PBEsol gives Nd2PdO4 in I4/mmm a unit cell volume of 185.9 Å³ and a number of formula units Z of 2.